Simulation summary

| Compound | Space group | Theory | Conventional cell volume (Z = 1) [Å³] |
|---|---|---|---|
| MnBr2 | P-3m1, No. 164 | r2SCAN+rVV10 | 79.35 |